Calculated properties

1. orthorhombic ZnPd (Pmmn, No. 59): r²SCAN bulk modulus 140 GPa